[r2SCAN and r2SCAN+rVV10] (H3O)Al(H5O2)F5·2H2O (#7): static dielectric constant = 8.4
[r2SCAN+U] BaAgCoF6 (P1): elastic constant (C11) = 47.3 GPa, elastic constant (C12) = 24.1 GPa, elastic constant (C13) = 25.0 GPa, elastic constant (C22) = 87.6 GPa, elastic constant (C23) = 38.0 GPa, elastic constant (C33) = 87.0 GPa